Simulation summary

amorphous As50Te42Se8 was studied in r2SCAN+rVV10 (remark: a learned potential made the glass; this method failed its lab check; its conductivities tend to be low), where its Allen-Feldman thermal conductivity at 300 K equals 0.135 W m⁻¹ K⁻¹ and its 300 K thermal diffusivity equals 0.105 mm²/s.
Within r2SCAN+rVV10, amorphous C$_{74}$H$_{26}$ (at.%, mass density 2.630 g cm⁻³) (remark: a learned potential made the glass; the glass is under strong stress; this method failed its lab check; its conductivities tend to be low) is found to have an Allen-Feldman thermal conductivity at 300 K of 1.76 W m⁻¹ K⁻¹ and a 300 K thermal diffusivity of 0.897 mm²/s.
amorphous (In$_2$O$_3$)$_{0.354}$(Ga$_2$O$_3$)$_{0.22}$(GeO$_2$)$_{0.425}$ was studied in r2SCAN+rVV10 (remark: a learned potential made the glass; this method failed its lab check; its conductivities tend to be low), where its Allen-Feldman thermal conductivity at 300 K equals 0.734 W m⁻¹ K⁻¹ and its 300 K thermal diffusivity equals 0.302 mm²/s.
amorphous Sb48Se52 was studied in r2SCAN+rVV10 (remark: a learned potential made the glass; this method failed its lab check; its conductivities tend to be low), where its Allen-Feldman thermal conductivity at 300 K equals 0.170 W m⁻¹ K⁻¹ and its 300 K thermal diffusivity equals 0.131 mm²/s.